First-principles data

Crystal & Space group & Functional & MLIP harmonic C$_{V}$(298 K) [J/(mol K)] \\
\hline
SrCaO$_{3}$ & P4/nmm, tetragonal & a learned potential, harmonic, at constant volume, without any electrons' part, on a structure that the potential relaxed and DFT didn't & 104.5 \\